First-principles data

rhombohedral SrCN2 (01-12)/trigonal CaMg2As2 (0001) was studied in r2SCAN+rVV10 with HSE06 band edges, where its valence offset (film less substrate) equals -2.98 eV and its conduction offset (film less substrate) equals -0.42 eV.
β-BaCu4S3 (010)/cubic Si (111) was studied in r2SCAN+rVV10 with HSE06 band edges, where its valence offset (film less substrate) equals 0.10 eV and its conduction offset (film less substrate) equals -0.15 eV.
Within r2SCAN+rVV10 with HSE06 band edges, P4/nmm SrHBr(001) on Pm-3m BaSnO3(100) is found to have a valence offset (film less substrate) of -1.01 eV and a conduction offset (film less substrate) of 1.18 eV.
I-4 ZnAl2Te4(100) on Imma Zn2SnO4(001) [spinel (100)] was studied in r2SCAN+rVV10 with HSE06 band edges, where its valence offset (film less substrate) equals 1.09 eV and its conduction offset (film less substrate) equals 0.469 eV.